DFT results

Calculations on electrons in Sr3Zr2O7 in I4/mmm with HSE06 + SOC yield a thermopower at 600 K for a doping level of 1e+18 cm⁻³ of -551 uV/K, a thermopower at 600 K for a doping level of 1e+19 cm⁻³ of -353 uV/K, a thermopower at 600 K for a doping level of 1e+20 cm⁻³ of -164 uV/K and a thermopower at 600 K for a doping level of 1e+21 cm⁻³ of -42 uV/K.
Calculations on hole transport in monoclinic Sr6TeSe2S3 in C2/m, #12 with HSE06 + SOC yield a thermopower at 600 K for a doping level of 1e+18 cm⁻³ of 559 uV/K, a thermopower at 600 K for a doping level of 1e+19 cm⁻³ of 362 uV/K, a thermopower at 600 K for a doping level of 1e+20 cm⁻³ of 179 uV/K and a thermopower at 600 K for a doping level of 1e+21 cm⁻³ of 46 uV/K.
Calculations on hole transport in double perovskite Ba2ScSbO6 with r2SCAN + SOC yield a thermopower at 600 K for a doping level of 1e+18 cm⁻³ of 810 uV/K, a thermopower at 600 K for a doping level of 1e+19 cm⁻³ of 611 uV/K, a thermopower at 600 K for a doping level of 1e+20 cm⁻³ of 413 uV/K and a thermopower at 600 K for a doping level of 1e+21 cm⁻³ of 216 uV/K.
With r2SCAN + SOC, we obtain for holes in SmBi2O4Cl in P4/mmm a thermopower at 600 K for a doping level of 1e+18 cm⁻³ of 705 uV/K, a thermopower at 600 K for a doping level of 1e+19 cm⁻³ of 507 uV/K, a thermopower at 600 K for a doping level of 1e+20 cm⁻³ of 314 uV/K and a thermopower at 600 K for a doping level of 1e+21 cm⁻³ of 151 uV/K.
Calculations on conduction-band electrons in trigonal SrMg2BiSb in P3m1, #156 with r2SCAN + SOC (remark: The undoped crystal's own electrons and holes change the coefficient by 10 μV/K or more up to 10¹⁸ per cm³ at 900 K, and the second set's often at heavier doping and lower temperature too. Those values hang on the gap, and on giving electrons and holes the same relaxation time. r2SCAN usually makes a gap too narrow. HSE06 gives these bands a gap of 0.86 eV) yield a thermopower at 600 K for a doping level of 1e+18 cm⁻³ of -608 uV/K, a thermopower at 600 K for a doping level of 1e+19 cm⁻³ of -412 uV/K, a thermopower at 600 K for a doping level of 1e+20 cm⁻³ of -220 uV/K and a thermopower at 600 K for a doping level of 1e+21 cm⁻³ of -68 uV/K.
Calculations on conduction-band electrons in orthorhombic Ba3AlSb3 in Cmce, #64 with HSE06 + SOC yield a thermopower at 600 K for a doping level of 1e+18 cm⁻³ of -519 uV/K, a thermopower at 600 K for a doping level of 1e+19 cm⁻³ of -324 uV/K and a thermopower at 600 K for a doping level of 1e+20 cm⁻³ of -154 uV/K.
Calculations on conduction-band electrons in monoclinic NaBaBO3 in C2/m, #12 with r2SCAN + SOC yield a thermopower at 600 K for a doping level of 1e+18 cm⁻³ of -521 uV/K, a thermopower at 600 K for a doping level of 1e+19 cm⁻³ of -325 uV/K, a thermopower at 600 K for a doping level of 1e+20 cm⁻³ of -145 uV/K and a thermopower at 600 K for a doping level of 1e+21 cm⁻³ of -38 uV/K.
With r2SCAN + SOC, we obtain for holes in NaLiY2F8 in Cmcm (remark: The holes are so heavy that they may hop rather than move in bands, which the calculation assumes) a thermopower at 600 K for a doping level of 1e+18 cm⁻³ of 837 uV/K, a thermopower at 600 K for a doping level of 1e+19 cm⁻³ of 638 uV/K, a thermopower at 600 K for a doping level of 1e+20 cm⁻³ of 440 uV/K and a thermopower at 600 K for a doping level of 1e+21 cm⁻³ of 246 uV/K.
Calculations on electrons in K4ZnAs2 in R-3m with r2SCAN + SOC yield a thermopower at 600 K for a doping level of 1e+18 cm⁻³ of -417 uV/K, a thermopower at 600 K for a doping level of 1e+19 cm⁻³ of -226 uV/K and a thermopower at 600 K for a doping level of 1e+20 cm⁻³ of -78 uV/K.
Calculations on conduction-band electrons in monoclinic NaBS2O8 in P2/c, #13 with HSE06 + SOC yield a thermopower at 600 K for a doping level of 1e+18 cm⁻³ of -514 uV/K, a thermopower at 600 K for a doping level of 1e+19 cm⁻³ of -318 uV/K and a thermopower at 600 K for a doping level of 1e+20 cm⁻³ of -140 uV/K.
Calculations on hole transport in calcite calcium carbonate in R-3c, #167 with HSE06 + SOC yield a thermopower at 600 K for a doping level of 1e+18 cm⁻³ of 832 uV/K, a thermopower at 600 K for a doping level of 1e+19 cm⁻³ of 633 uV/K, a thermopower at 600 K for a doping level of 1e+20 cm⁻³ of 435 uV/K and a thermopower at 600 K for a doping level of 1e+21 cm⁻³ of 238 uV/K.
With HSE06 + SOC, we obtain for hole transport in tetragonal Ag6CrSiO8 in I41/amd, #141 a thermopower at 600 K for a doping level of 1e+18 cm⁻³ of 585 uV/K, a thermopower at 600 K for a doping level of 1e+19 cm⁻³ of 419 uV/K, a thermopower at 600 K for a doping level of 1e+20 cm⁻³ of 228 uV/K and a thermopower at 600 K for a doping level of 1e+21 cm⁻³ of 59 uV/K.
Calculations on electrons in Cu2ZnSiTeS3 in Cm with HSE06 + SOC yield a thermopower at 600 K for a doping level of 1e+18 cm⁻³ of -445 uV/K, a thermopower at 600 K for a doping level of 1e+19 cm⁻³ of -259 uV/K and a thermopower at 600 K for a doping level of 1e+20 cm⁻³ of -126 uV/K.
With HSE06 + SOC, we obtain for conduction-band electrons in orthorhombic ordered Mg0.5Cd0.5Se in Pmc21, #26 a thermopower at 600 K for a doping level of 1e+18 cm⁻³ of -360 uV/K, a thermopower at 600 K for a doping level of 1e+19 cm⁻³ of -175 uV/K and a thermopower at 600 K for a doping level of 1e+20 cm⁻³ of -54 uV/K.
Calculations on electrons in CsMo3Se3 in P63/m with HSE06 + SOC yield a thermopower at 600 K for a doping level of 1e+18 cm⁻³ of -3 uV/K, a thermopower at 600 K for a doping level of 1e+19 cm⁻³ of -5 uV/K, a thermopower at 600 K for a doping level of 1e+20 cm⁻³ of -6 uV/K and a thermopower at 600 K for a doping level of 1e+21 cm⁻³ of -35 uV/K.
With HSE06 + SOC, we obtain for hole transport in rhombohedral Ag3MoO3F3 in R3, #146 a thermopower at 600 K for a doping level of 1e+18 cm⁻³ of 773 uV/K, a thermopower at 600 K for a doping level of 1e+19 cm⁻³ of 575 uV/K, a thermopower at 600 K for a doping level of 1e+20 cm⁻³ of 377 uV/K and a thermopower at 600 K for a doping level of 1e+21 cm⁻³ of 182 uV/K.